When U<sub>3</sub>Ba<sub>4</sub>NaO<sub>12</sub> in Im-3m, cubic is calculated with r2SCAN+U, the sizes of spin moments (with spin-orbit coupling, U) is 0.79 μB.
When Np<sub>2</sub>RhKS<sub>4</sub> in Cmcm, orthorhombic is calculated with r²SCAN, the sizes of spin moments (with spin-orbit coupling, Rh) is 0.31 μB and the sizes of spin moments (with spin-orbit coupling, Np) is 3.23 μB.